## AsIn2Sb (space group P212121, #19), (011) surface
r²SCAN+rVV10 results
surface energy: 0.58 J/m^2

## CoRe3 (space group Pm-3n, #223), (100) surface, treated as non-magnetic
GGA-PBEsol results
surface energy: 3.43 J/m^2